| compound | symmetry | functional | result |
|---|---|---|---|
| InB4N4P | R3m, No. 160 | r²SCAN | conventional cell volume (hexagonal axes) 261.6 Å³; number of atoms in the cell 30 |
| ZnNi2Ti3 | P4/mmm, No. 123 | GGA-PBEsol | unit-cell volume (6 atoms) 82.08 Å³ |